r²SCAN+rVV10 predicts that C8H14N4S (space group P-1) has a m_e* (13° from [011]) of 7.1 mₑ, a m_e* (17° from [1−11]) of 24 mₑ and a m_e* (6° from [110]) of 42 mₑ.
r²SCAN+rVV10 predicts that trigonal H2 O6 P2 Zr1 (space group P-3m1) has an in-plane (ab) electron effective mass of 0.86 mₑ and a conduction-band effective mass along c of 4.0 mₑ.